Calculated properties

Q: What does DFT-r2SCAN give for hexagonal Be2Pt3Y in No. 191?
A: The magnetic moment per formula unit is 0.00 μB.

Task: estimate the vdW-DF2 result for LaV2Al20 in Fd-3m.
Answer: magnetic moment per formula unit 0.00 μB

Q: What does DFT-HSE06 give for monoclinic Sr2BN5 in No. 12?
A: The magnetic moment per formula unit is 0.00 μB.

Task: estimate the DFT-r2SCAN result for Li3GaGeSe5 in Pna21.
Answer: magnetic moment per formula unit 0.00 μB

Q: What does DFT-r2SCAN give for trigonal Bi2FeCr in No. 164 (remark: another spin order may be lower)?
A: The magnetic moment per formula unit is 6.15 μB.

Q: What does HSE06+D3 give for Al2O2(CO3) in P-1?
A: The magnetic moment per formula unit is 0.00 μB.

Task: estimate the vdW-DF2 result for hexagonal La5Ge3 in No. 193.
Answer: magnetic moment per formula unit 0.00 μB

Q: What does DFT (LDA) give for cubic TaZr3C4 in No. 221?
A: The magnetic moment per formula unit is 0.00 μB.

Q: What does DFT-PBE give for orthorhombic CuCa3Sr in No. 63?
A: The magnetic moment per formula unit is 0.00 μB.

Task: estimate the HSEsol result for monoclinic Cs3Sb7 in No. 8.
Answer: magnetic moment per formula unit 0.00 μB

Task: estimate the DFT-r2SCAN result for tetragonal NiCo2 in No. 139.
Answer: magnetic moment per formula unit 4.44 μB

Q: What does DFT-r2SCAN give for tetragonal SnRu2Zr3LaBaSe in No. 129?
A: The magnetic moment per formula unit is 0.00 μB.